{"formula": "K₃Bi₂(PO₄)₃", "sg": "C2/c, monoclinic", "xc": "HSE06", "calculated Eg [eV]": 5.3}
{"formula": "Ta₅NbRh₂", "sg": "P-4m2, tetragonal", "xc": "r2SCAN", "niobium electric field gradient (Vzz) [×10²¹ V/m²]": 9.69, "asymmetry parameter of the electric field gradient at Nb": 0.00, "magnitude of e²qQ/h at the Nb site [MHz]": 75.0, "highest Nb NQR frequency [MHz]": 12.5, "rhodium electric field gradient (Vzz) [×10²¹ V/m²]": 0.85, "asymmetry parameter of the electric field gradient at Rh": 0.40}
{"formula": "AgGaTeS", "sg": "Cc", "xc": "r²SCAN and r²SCAN+rVV10", "remark": "signs depend on the cell's orientation", "r62 Pockels coefficient [pm/V]": 1.09, "r21 Pockels coefficient [pm/V]": 0.87, "r11 Pockels coefficient [pm/V]": 0.69, "r33 Pockels coefficient [pm/V]": -0.68}
{"formula": "Np₂AsN₂", "sg": "P-3m1, trigonal", "xc": "r2SCAN", "atomic volume [A^3/atom]": 17}
{"formula": "NbOF₃", "sg": "P2₁2₁2₁, orthorhombic", "xc": "r2SCAN", "electron effective mass mn* (density of states) [m_0]": 7.9, "NC (300 K) [per cm³]": 5.6e+20, "energy distance from the lowest conduction band to the next [eV]": 0.00, "effective mass of holes [m_0]": 2.6, "mdh* [m_0]": 7.3, "valence band effective density of states Nv at room temperature [per cm³]": 5e+20}
{"formula": "TaNi₂As₂", "sg": "P-3m1, trigonal", "xc": "HSE06", "lowest zone-centre optic mode frequency (negative when imaginary) [cm-1]": 97.74}
{"formula": "Co₃PdNi", "sg": "Cmcm, orthorhombic", "xc": "PBEsol", "electronic density of states near the Fermi level (within about 0.2 eV) [states/eV per atom]": 0.868, "spin polarization P close to the Fermi level [%]": -65.58, "G_Hill [GPa]": 83.26, "E_Hill [GPa]": 222.1, "max. atomic spin moment ms [Bohr magnetons]": 1.801, "Poisson's ratio from the Hill-averaged bulk and shear moduli": 0.334}
{"formula": "CoPtV2Si4", "sg": "Pm", "xc": "WC", "magnetic moment [μB/atom]": 0.0}
{"formula": "VS₃", "sg": "Cmcm, orthorhombic", "case": "external pressure of 1 GPa", "xc": "r²SCAN+D3(BJ)", "unit-cell parameter a [Å]": 3.095, "b [Å]": 11.56, "c-axis lattice parameter [Å]": 7.202, "mass density [g/cc]": 3.793, "average nearest-neighbor distance ⟨dNN⟩ [Å]": 2.351, "S-site bond distance averaged over the first neighbor shell [Å]": 2.408}
{"formula": "MgH₄C₄O₆", "sg": "I222, orthorhombic", "xc": "r2SCAN", "ε∞": 2.55, "ε_ionic": 1.82, "real part of the refractive index": 1.60, "optical birefringence": 0.045, "below-gap reflectance": 0.053, "electronic contribution to the polarizability [Å³ per formula unit]": 10.8}
{"formula": "Na₅HCl₄", "sg": "I4/mmm, tetragonal", "xc": "PBEsol", "lowest zone-centre optic mode frequency (negative when imaginary) [cm-1]": -65.17}
{"formula": "melt-quenched amorphous titanium-oxygen (33.3 at.% Ti and 66.7 at.% O)", "case": "point defect La_Ti", "xc": "HSE06", "remark": "this method failed its lab check; a learned potential made the glass", "σ of ε(0/-1) − E_VBM over sites [eV]": 0.15}
{"formula": "amorphous Nb55Hf45 oxide", "xc": "r²SCAN+rVV10", "remark": "a learned potential made the glass; this method failed its lab check; its conductivities tend to be low", "thermal conductivity (Allen-Feldman, 600 K) [W m⁻¹ K⁻¹]": 0.859}
{"formula": "AgIn₂SbTe₂", "sg": "Cmc2₁, orthorhombic", "case": "T = 300 K", "xc": "r²SCAN+rVV10", "frequency below which phonons contribute 50% of κL [cm-1]": 19, "frequency below which phonons contribute 90% of κL [cm-1]": 57}
{"formula": "AgSO₄ (100) surface", "sg": "I-4, tetragonal", "case": "d_slab = 11.7 Å", "xc": "MS-PBEl", "electronic density of states near the Fermi level (within about 0.2 eV) [states/eV per atom]": 0.618}
{"formula": "LaOBr", "sg": "P4/nmm, tetragonal", "xc": "PBE", "remark": "it relaxed far from the starting structure", "ΔHf [eV atom⁻¹]": -3.0}
{"formula": "Ca3MoO6", "sg": "P21/c", "case": "holes", "xc": "HSE06+SOC", "remark": "The holes are so heavy that they may hop rather than move in bands, which the calculation assumes", "absolute Seebeck coefficient S(T = 900 K) at doping level N = 1e+18 cm⁻³ [μV K⁻¹]": 860, "absolute Seebeck coefficient S(T = 900 K) at doping level N = 1e+19 cm⁻³ [μV K⁻¹]": 662, "absolute Seebeck coefficient S(T = 900 K) at doping level N = 1e+20 cm⁻³ [μV K⁻¹]": 464, "absolute Seebeck coefficient S(T = 900 K) at doping level N = 1e+21 cm⁻³ [μV K⁻¹]": 264}
{"formula": "SrAgBiSe₃ (100) surface", "sg": "P2₁/m, monoclinic", "case": "terminated by Ag over Se, from the bulk band edges", "xc": "HSE06", "surface electron affinity (EA) [eV]": 3.8}
{"formula": "stannite Cu₂HgSiTe₄", "case": "point defect Cu_Hg", "xc": "r²SCAN+rVV10 with HSE06 band edges", "(0/-1) charge transition level above the VBM [eV]": 0.02, "(0/-1) charge transition level below the CBM [eV]": 0.82}
{"formula": "In₃AlN₄", "sg": "Cm, monoclinic", "xc": "r2SCAN", "peak center of the strongest Raman line [cm-1]": 245, "percentage share of the strongest Raman line in the spectrum's area": 13, "absolute Raman efficiency of the dominant peak [×10⁻⁹ per cm per sr]": 290, "total Raman scattering efficiency [×10⁻⁹ per cm per sr]": 2100, "average high-frequency dielectric constant ε∞": 6.76}
{"formula": "In4Sn3O12", "sg": "P1", "case": "electrons", "xc": "r²SCAN+SOC", "absolute Seebeck coefficient S(T = 600 K) at doping level N = 1e+18 cm⁻³ [μV K⁻¹]": -376, "absolute Seebeck coefficient S(T = 600 K) at doping level N = 1e+19 cm⁻³ [μV K⁻¹]": -189, "absolute Seebeck coefficient S(T = 600 K) at doping level N = 1e+20 cm⁻³ [μV K⁻¹]": -59}
{"formula": "Ba₂V₂O₇", "sg": "C2/m, monoclinic", "xc": "r2SCAN", "frequency of the highest polar LO mode [cm-1]": 951}
{"formula": "BaSrAgGe₃", "sg": "Fmmm, orthorhombic", "xc": "r2SCAN", "plasma energy ħω_p [eV]": 1.23, "root mean square (RMS) electron velocity on the Fermi surface [×10⁵ m/s]": 2.82, "ρ0 × λ [×10⁻¹⁶ Ω m²]": 103, "minimum plasma frequency [eV]": 0.91, "Drude plasma energy (maximum over directions) [eV]": 1.68, "electrical resistivity times electron mean free path (ρ·λ) for transport along the best axis [×10⁻¹⁶ Ω m²]": 57.6}
{"formula": "YMg2Al2", "sg": "I4/mmm", "xc": "r2SCAN", "interband imaginary permittivity ε″ at 0.5 eV": 42, "interband imaginary permittivity ε″ at 0.75 eV": 39, "interband imaginary permittivity ε″ at 1 eV": 37, "interband imaginary permittivity ε″ at 1.25 eV": 30, "interband imaginary permittivity ε″ at 1.5 eV": 31, "interband imaginary permittivity ε″ at 2 eV": 18}
{"formula": "Rb2Ce2S5", "sg": "Cmce", "xc": "r²SCAN+rVV10", "energy above the ground-state hull [meV/atom]": 34, "E_coh [eV atom⁻¹]": 4.75, "mass density [g/cc]": 4.29}
{"formula": "Ba3CaAg4Se2Te2F4", "sg": "I4mm", "xc": "PBEsol", "atomic volume [A^3/atom]": 22}
{"formula": "CdZnS₂", "sg": "Pmn2₁, orthorhombic", "xc": "r2SCAN", "avg. Bader vol. (Cd) [Å3]": 19.8, "avg. Bader vol. (Zn) [Å3]": 13.6, "avg. Bader vol. (S) [Å3]": 27.9}
{"formula": "Au₅In", "sg": "Cmmm, orthorhombic", "xc": "r2SCAN", "unscreened free-carrier plasma energy ħω_p [eV]": 7.93, "minimum principal-axis bare plasma energy ħω_p,min [eV]": 7.41, "LSPR quality factor −ε′/ε″ (λ = 633 nm)": 1.5, "solar absorptance αs (opaque) [%]": 21, "visible transmittance T_vis at a film thickness of 10 nm [%]": 39, "width of the hyperbolic region [eV]": 0.00}
{"formula": "HfPdPtGa", "sg": "F-43m, cubic", "xc": "r2SCAN", "plasma energy ħω_p [eV]": 5.05, "root mean square (RMS) electron velocity on the Fermi surface [×10⁵ m/s]": 5.79, "ρ0 × λ [×10⁻¹⁶ Ω m²]": 11.7}
{"formula": "Ba3V2O8", "sg": "R-3m", "case": "(01-12) surface, ending in O over Ba, from the bulk band edges", "xc": "r2SCAN", "VBM depth below vacuum [eV]": 6.1}
{"formula": "melt-quenched amorphous zirconium-silicon-oxygen (16.7 at.% Zr, 16.7 at.% Si and 66.7 at.% O)", "case": "holes trapped by the film itself, averaged over sites", "xc": "HSE06", "remark": "this method failed its lab check; a learned potential made the glass", "effective correlation energy U for charge state +1 [eV]": -0.34}
{"formula": "AuP3O8", "sg": "C2/m", "xc": "PBEsol", "median energy of optical transitions [eV]": 10.78}